Task: estimate the HSE06 result for Ba₂Te₃O₈ [No. 15].
Answer: high-frequency dielectric constant ε_∞ 2.69, refr. index 1.64, optical anisotropy Δn 0.175, electronic zero-frequency reflectivity R(0) 0.059 and electronic polarizability α_e 27.1 Å³ per formula unit

Q: What does PBEsol+U give for ilmenite-type CoMnO₃?
A: The high-frequency dielectric constant ε_∞ is 9.68, the lattice contribution to the static dielectric constant is 6.67, the refr. index is 3.11, the optical anisotropy Δn is 0.367, the electronic zero-frequency reflectivity R(0) is 0.264 and the electronic polarizability α_e is 8.53 Å³ per formula unit.

Q: What does r2SCAN+U and HSE06 give for tavorite lithium iron phosphate hydroxide?
A: The high-frequency dielectric constant ε_∞ is 3.27, the lattice contribution to the static dielectric constant is 6.31, the refr. index is 1.81, the optical anisotropy Δn is 0.067, the electronic zero-frequency reflectivity R(0) is 0.083 and the electronic polarizability α_e is 9.01 Å³ per formula unit.
Experimentally, LiFe(PO4)(OH) (P-1) has a refractive index of 1.807 (tavorite, at 589 nm, average index).

Q: What does r2SCAN give for stannum indium sulfide [No. 160]?
A: The high-frequency dielectric constant ε_∞ is 6.51, the lattice contribution to the static dielectric constant is 6.16, the refr. index is 2.55, the optical anisotropy Δn is 0.045, the electronic zero-frequency reflectivity R(0) is 0.191 and the electronic polarizability α_e is 47.8 Å³ per formula unit.

Q: What does HSE06 give for thallium(I) orthovanadate [No. 44]?
A: The high-frequency dielectric constant ε_∞ is 4.95, the refr. index is 2.23, the optical anisotropy Δn is 0.093, the electronic zero-frequency reflectivity R(0) is 0.144 and the electronic polarizability α_e is 21.4 Å³ per formula unit.

Q: What does r2SCAN and r2SCAN+rVV10 give for AgCd₂AlSe₄ [No. 121]?
A: The high-frequency dielectric constant ε_∞ is 6.30, the lattice contribution to the static dielectric constant is 3.00, the refr. index is 2.51, the optical anisotropy Δn is 0.030, the electronic zero-frequency reflectivity R(0) is 0.185 and the electronic polarizability α_e is 32.1 Å³ per formula unit.

Task: estimate the HSE06 result for CsMgH₃ [No. 166].
Answer: high-frequency dielectric constant ε_∞ 3.38, refr. index 1.84, optical anisotropy Δn 0.001, electronic zero-frequency reflectivity R(0) 0.087 and electronic polarizability α_e 8.78 Å³ per formula unit

Q: What does r2SCAN give for Hf₃CO₄ [No. 63]?
A: The high-frequency dielectric constant ε_∞ is 5.35, the lowest optical phonon frequency at Γ is 86 1/cm and the maximum phonon frequency ω_max at Γ (with NAC) is 830 1/cm.